Within Boltzmann equation in r²SCAN, Gd3AlO (Pm-3m) (remark: without scattering by electrons or spins; metallic, and in good metals electrons carry most of the heat; the lattice part leaves out scattering by electrons, so may be too high) is found to have a κ_ph anisotropy ratio (max/min, 300 K, r2SCAN-BTE) of 1.00, a 300 K lattice thermal conductivity (LTC) in the lowest-κ direction from r2SCAN Boltzmann transport calculations of 7.33 W/(m·K) and a mean phonon thermal conductivity at room temperature calculated with the r2SCAN functional of 7.3 W/(m·K).